crystal; symmetry; case; method; remark; κL along the c axis at room temperature [W m⁻¹ K⁻¹]
GeSi5; P3m1, No. 156; -; PBEsol; doubtful: two programs disagree under PBEsol; 45.77
1T-HfSe2; -; -1.2% biaxial strain parallel to (0001); r2SCAN+D3(BJ); doubtful; 1.880